First-principles data

orthorhombic ZrSn (#62) / DFT (r2SCAN) / cell volume per atom 23.0 A^3/atom
monoclinic La$_{3}$ONS$_{2}$ (#12), C incorporated on the N sublattice, in the growth that favours it most / r2SCAN with HSE06 band edges / formation energy E$_{f}$ of the defect with charge +1 for a Fermi level at the top of the valence band 1.16 eV / formation energy E$_{f}$ of the defect with charge 0 for a Fermi level at the top of the valence band 2.29 eV / formation energy E$_{f}$ of the defect with charge -1 for a Fermi level at the top of the valence band 4.14 eV
hexagonal CoPdSi (#189), double counting: fixed, bands: pbesol, kelvin: 600 / PBEsol+DMFT at 600 K with a fixed double counting / magnetic-ion contribution to the states at the poorer edge of the DMFT gap (0 if there is no gap or a wide band sets it) 0.00 %
tetragonal KNaGdNbO$_{5}$ (#129), (100) face, top layer 2 O, then KNaGdNbO / DFT (r2SCAN) / outward relaxation of surface O atoms relative to the slab center -0.13 Å
HgMg3Se3Te (P3m1) / hybrid DFT (HSE06) / computed electronic band gap 1.29 eV
YCuMgSe3 (P21/m) / r2SCAN+SOC (remark: The undoped crystal's own electrons and holes change the coefficient by 10 μV/K or more up to 10¹⁸ per cm³ at 900 K, and the second set's often at heavier doping and lower temperature too. Those values hang on the gap, and on giving electrons and holes the same relaxation time. r2SCAN usually makes a gap too narrow) / σ/τ at zero doping and T = 600 K 0.00057 ×10¹⁸ per Ω m s / σ/τ at zero doping and T = 900 K 0.021 ×10¹⁸ per Ω m s
orthorhombic Zr$_{3}$PtS (#63) / DFT (r2SCAN) / C$_{44}$ 56.5 GPa / C$_{55}$ 61.4 GPa / C$_{66}$ 68.6 GPa
tetragonal Zn$_{4}$MnO$_{5}$ (#119) / r2SCAN+U / D$_{calc}$ 5.45 g/cc / energy above the lowest-energy combination of other phases 13 meV atom⁻¹
orthorhombic Ti$_{2}$PtAl$_{3}$ (#65), +4.5% shear strain between [100] and [010] / LDA (VWN) / density of electronic states g(E) within roughly 0.2 eV on either side of the Fermi level 0.699 states/eV per atom
Bi(0001) contact to KSmS$_{2}$(10$\bar{1}$1) / r2SCAN+rVV10 with HSE06 band edges (remark: this method failed a lab check: a barrier's change between two metals on one substrate; 4f levels left out) / Φ$_{Bn}$ 1.13 eV / Φ$_{Bp}$ 1.96 eV
HgCd4O5 (C2/m) / DFT (r2SCAN) / C$_{11}$ 205 GPa / C$_{12}$ 112 GPa / C$_{13}$ 119 GPa / C$_{22}$ 202 GPa / C$_{23}$ 119 GPa / C$_{33}$ 203 GPa
CrHfNSe2 (P3) / r2SCAN+rVV10 / ΔE$_{f}$ -1.36 eV/atom
trigonal RbMgAsI$_{6}$ (#149) / r2SCAN+rVV10 with HSE06 band edges / n-type Fermi-level limit below the conduction band edge 1.85 eV
orthorhombic TiRhIrCu (#47) / DFT (r2SCAN) / ΔE$_{f}$ -0.57 eV/atom
monoclinic Ti$_{4}$S$_{3}$O$_{3}$ (#5) / DFT (PBEsol) / lowest optical phonon frequency at Γ (imaginary shown as negative) 40.52 cm^-1
trigonal ordered MoTe$_{0.5}$Se$_{1.5}$ (#156) / r2SCAN+rVV10 shifted to the HSE06 gap / computed offset of the absorption onset above the band gap 0.60 eV / lowest photon energy with direct absorption coefficient α$_{dir}$ ≥ 10 μm⁻¹ 1.86 eV / direct absorption coefficient at 589 nm 22 per μm / ideal PCE at 0.5 μm absorber thickness (direct transitions only) 18.6 %
monoclinic Tl$_{3}$BSe$_{3}$ (#11), B vacancy / r2SCAN+rVV10 with HSE06 band edges (remark: further charges may be stable) / ε(+/-) − E$_{v}$ 0.32 eV / E$_{c}$ − ε(+/-) 0.91 eV / ε(-/3-) − E$_{v}$ 0.62 eV / E$_{c}$ − ε(-/3-) 0.61 eV
tetragonal CaCu$_{2}$Al$_{2}$ (#139) / DFT (r2SCAN) / unscreened intraband plasma energy 6.64 eV / smallest principal Drude plasma energy ħω_p 5.78 eV / lowest-energy plasmon 12.89 eV / LSPR quality factor −ε′/ε″ (λ = 633 nm) 0.71 / fraction of incident sunlight absorbed by an opaque specimen 27 % / fraction of daylight transmitted by a 10-nm-thick film 32 %
Ba2ZnSe3 (Pnma) / r2SCAN and r2SCAN+rVV10 / ε$_{∞}$ 5.62 / ionic dielectric constant ε$_{ion}$ 6.71 / refractive index n 2.37 / birefringence 0.069 / reflectivity below the band gap 0.165 / α$_{el}$ 25.6 Å³ per formula unit
monoclinic Fr$_{2}$Na$_{3}$I$_{2}$Cl$_{3}$ (#8) / DFT (r2SCAN) / shear sound speed (polycrystalline) 1.239 km s⁻¹ / Debye temperature Θ$_{D}$ from the average sound velocity 123.9 K
LaAg2Sb2 (P4/nmm), (110) surface / r2SCAN+rVV10 / E$_{surf}$ 0.62 J m-2
La2Mg3Ag9 (C222) / DFT (r2SCAN) / r2SCAN-calculated adsorption energy E$_{ads}$ for H$_{2}$O -0.84 eV / r2SCAN-calculated adsorption energy E$_{ads}$ for NH$_{3}$ -0.93 eV / adsorption energy of H$_{2}$O relative to that of NH$_{3}$ at the r²SCAN level 0.096 eV
tetragonal MnAl$_{3}$ (#136), +0.8% biaxial strain in the (001) plane / PET-OMat-S (machine-learned potential) / strain energy per atom 0.824 meV atom⁻¹ / average in-plane stress (tensile positive) 1.010 GPa
cubic Cs$_{2}$LiBiCl$_{6}$ (#225) / r2SCAN+rVV10 / cell volume per atom 28.9 A^3/atom